crystal & symmetry & case & functional & remark & result \\
\hline
hexagonal PdLuAs & #189 & free holes & HSE06+SOC & - & (S²σ/τ)_max at T = 300 K 4.4 ×10¹⁰ W/(m K² s); (S²σ/τ)_max at T = 600 K 11 ×10¹⁰ W/(m K² s); (S²σ/τ)_max at T = 900 K 16 ×10¹⁰ W/(m K² s) \\
tetragonal Ga2ZnSiAs4 & #121 & free holes & r2SCAN+SOC & - & (PF/τ)_max (300 K, abs(S) ≥ 100 μV/K) 7.4 ×10¹⁰ W/(m K² s); (PF/τ)_max (600 K, abs(S) ≥ 100 μV/K) 31 ×10¹⁰ W/(m K² s) \\
orthorhombic Sr3SiO & #62 & electrons as charge carriers & r2SCAN+SOC & The undoped crystal's own electrons and holes change the coefficient by 10 μV/K or more up to 10¹⁸ per cm³ at 600 K and up to 10¹⁹ at 900 K, and the second set's often at heavier doping and lower temperature too. Those values hang on the gap, and on giving electrons and holes the same relaxation time. r2SCAN usually makes a gap too narrow. HSE06 gives these bands a gap of 0.71 eV & (S²σ/τ)_max at T = 300 K 4.4 ×10¹⁰ W/(m K² s); (S²σ/τ)_max at T = 600 K 13 ×10¹⁰ W/(m K² s); (S²σ/τ)_max at T = 900 K 22 ×10¹⁰ W/(m K² s) \\
MgSc2O4 & Fd-3m & electrons & r2SCAN+SOC & - & (S²σ/τ)_max at T = 300 K 8.1 ×10¹⁰ W/(m K² s); (S²σ/τ)_max at T = 600 K 22 ×10¹⁰ W/(m K² s); (S²σ/τ)_max at T = 900 K 40 ×10¹⁰ W/(m K² s) \\
rock-salt rubidium fluoride & - & electrons as charge carriers & HSE06+SOC & - & (S²σ/τ)_max at T = 300 K 2.9 ×10¹⁰ W/(m K² s); (S²σ/τ)_max at T = 600 K 8.1 ×10¹⁰ W/(m K² s); (S²σ/τ)_max at T = 900 K 15 ×10¹⁰ W/(m K² s) \\
CuAu-type copper indium ditelluride & - & electrons as charge carriers & r2SCAN+SOC & The undoped crystal's own electrons and holes change the coefficient by 10 μV/K or more up to 10¹⁹ per cm³ at 600 K and up to 10¹⁹ at 900 K, and the second set's often at heavier doping and lower temperature too. Those values hang on the gap, and on giving electrons and holes the same relaxation time. r2SCAN usually makes a gap too narrow. HSE06 gives these bands a gap of 0.63 eV & (PF/τ)_max (600 K, abs(S) ≥ 100 μV/K) 12 ×10¹⁰ W/(m K² s); (PF/τ)_max (900 K, abs(S) ≥ 100 μV/K) 24 ×10¹⁰ W/(m K² s) \\
orthorhombic CuBiSF2 & #63 & electrons as charge carriers & r2SCAN+SOC & - & (PF/τ)_max (600 K, abs(S) ≥ 100 μV/K) 12 ×10¹⁰ W/(m K² s) \\
monoclinic Bi2SrO4 & #12 & free holes & HSE06+SOC & - & (S²σ/τ)_max at T = 300 K 18 ×10¹⁰ W/(m K² s); (S²σ/τ)_max at T = 600 K 29 ×10¹⁰ W/(m K² s); (S²σ/τ)_max at T = 900 K 33 ×10¹⁰ W/(m K² s) \\
hexagonal Sr2NO6H3 & #189 & free holes & r2SCAN+SOC & The holes are so heavy that they may hop rather than move in bands, which the calculation assumes & (S²σ/τ)_max at T = 300 K 15 ×10¹⁰ W/(m K² s); (S²σ/τ)_max at T = 600 K 26 ×10¹⁰ W/(m K² s); (S²σ/τ)_max at T = 900 K 31 ×10¹⁰ W/(m K² s) \\
tetragonal CrZnMg2N4 & #121 & free holes & r2SCAN+SOC & The undoped crystal's own electrons and holes change the coefficient by 10 μV/K or more up to 10¹⁹ per cm³ at 900 K, and the second set's often at heavier doping and lower temperature too. Those values hang on the gap, and on giving electrons and holes the same relaxation time. r2SCAN usually makes a gap too narrow. HSE06 gives these bands a gap of 1.91 eV & (S²σ/τ)_max at T = 300 K 31 ×10¹⁰ W/(m K² s); (S²σ/τ)_max at T = 600 K 59 ×10¹⁰ W/(m K² s); (S²σ/τ)_max at T = 900 K 73 ×10¹⁰ W/(m K² s) \\
orthorhombic GaIn3O6 & #36 & electrons as charge carriers & r2SCAN+SOC & - & (S²σ/τ)_max at T = 300 K 1.8 ×10¹⁰ W/(m K² s); (S²σ/τ)_max at T = 600 K 5.0 ×10¹⁰ W/(m K² s); (S²σ/τ)_max at T = 900 K 9.0 ×10¹⁰ W/(m K² s) \\
tetragonal Sn2ZnMgAs4 & #82 & electrons as charge carriers & HSE06+SOC & - & (PF/τ)_max (300 K, abs(S) ≥ 100 μV/K) 1.0 ×10¹⁰ W/(m K² s); (PF/τ)_max (600 K, abs(S) ≥ 100 μV/K) 3.1 ×10¹⁰ W/(m K² s) \\